At the a learned potential, harmonic, on a structure that the potential relaxed and DFT didn't level, orthorhombic CaSc2O4 (calcium scandate) (Cmcm) shows a minimum optical mode frequency at Γ from a machine-learning force field (MLFF, imaginary modes negative) of 91 1/cm, a highest Γ-point phonon frequency without LO-TO splitting (machine-learning potential) of 700 1/cm, a lowest vibrational wavenumber among modes that double the unit cell (machine-learned force field, negative when imaginary) of 60 1/cm, a MLIP minimum phonon frequency ω_min (negative if imaginary, otherwise 0) of 0 1/cm, a highest phonon frequency from a machine-learned interatomic potential of 768 1/cm and an average phonon frequency from a machine-learning interatomic potential of 363 1/cm.

According to a learned potential, harmonic, on a structure that the potential relaxed and DFT didn't, MgZnS2 (R3m) has a minimum optical mode frequency at Γ from a machine-learning force field (MLFF, imaginary modes negative) of 78 1/cm, a highest Γ-point phonon frequency without LO-TO splitting (machine-learning potential) of 369 1/cm, a lowest vibrational wavenumber among modes that double the unit cell (machine-learned force field, negative when imaginary) of 49 1/cm, a MLIP minimum phonon frequency ω_min (negative if imaginary, otherwise 0) of 0 1/cm, a highest phonon frequency from a machine-learned interatomic potential of 429 1/cm and an average phonon frequency from a machine-learning interatomic potential of 236 1/cm.